{"formula": "BrClPb", "sg": "No. 11", "case": "temperature: 300", "xc": "self-consistent phonons (a learned potential corrected by r2SCAN, on DFT's structure as the potential relaxed it when warm)", "temperature from which it is stable by SCPH in a potential corrected to r2SCAN [K]": 0.0}
{"formula": "Y2WSiO8", "sg": "I-4", "case": "temperature: 300", "xc": "self-consistent phonons (a learned potential corrected by r2SCAN, on DFT's structure as the potential relaxed it when warm)", "temperature from which it is stable by SCPH in a potential corrected to r2SCAN [K]": 590}
{"formula": "Cs2Te2", "sg": "No. 65", "case": "temperature: 300", "xc": "self-consistent phonons (a learned potential corrected by r2SCAN+rVV10, on DFT's structure as the potential relaxed it when warm)", "temperature from which it is stable by SCPH in a potential corrected to r2SCAN [K]": 0.0, "anharmonicity σ, without zero-point motion, at 300 K by SCPH in a potential corrected to r2SCAN": 0.28}